Measured properties

composition, source, unit cell volume
"Hf2Rh (Ti2Ni type, Fd-3m, 96 atoms per cell, nominal 30 at% Rh, 500 ppm oxygen, quenched from 1200 C, X-ray diffraction)", lab-measured, "1872 Å³, or 19.50 Å³ per atom"